When TiGeO4 in Cmmm is calculated with r2SCAN, the conventional cell volume (Z = 2) is 118.6 Å³.

We ran r2SCAN+rVV10 on Rb₃LaDy₂Te₆ in C2/m and found that its conventional cell volume is 908.9 Å³ and its number of formula units Z is 2.

We ran PW91 on CdZnTe₂ in P-4m2 and found that its conventional cell volume (4 atoms) is 129.5 Å³.

We ran MACE-MPA-0+D3(BJ) (machine-learned potential) on HZO (HfZrO₄) in Pmma and found that its conventional cell volume is 256.4 Å³ and its number of atoms in the cell is 12.

We ran PBEsol on AlB₆N₄P₃ in R3m and found that its conventional cell volume (hexagonal axes, Z = 3) is 378.3 Å³ and its volume per atom is 9.008 Å³.

We ran PBEsol on CoPtNi₂Al₄ in P4mm and found that its conventional cell volume (Z = 1) is 98.14 Å³.

We ran r2SCAN on Ca₂GeAs₂ in Cmc2₁ and found that its conventional cell volume (20 atoms) is 488.4 Å³.

When Na₃SeO₄F in P-43m is calculated with SevenNet-0 (machine-learned potential), the conventional cell volume is 131.4 Å³ and the number of atoms in the cell is 9.

When WRu₆Al₅ in Cmmm is calculated with HSEsol, the conventional cell volume is 315.8 Å³, the number of formula units Z is 2 and the volume per atom is 13.16 Å³.

We ran MACE-MPA-0 (machine-learned potential) on Ti2CSi in R-3m and found that its conventional cell volume (hexagonal axes, Z = 3) is 157.0 Å³.

We ran MEAM (force field) on MnFeNi₂ in P4/mmm (remark: doubtful: it relaxed to a cell whose proportions differ from the given one's by over 8%) and found that its conventional cell volume (4 atoms) is 46.37 Å³ and its volume per atom is 11.59 Å³.

When Hg₄Te₃Se in I-42m is calculated with r2SCAN+rVV10, the conventional cell volume is 531.8 Å³, the number of formula units Z is 2 and the volume per atom is 33.24 Å³.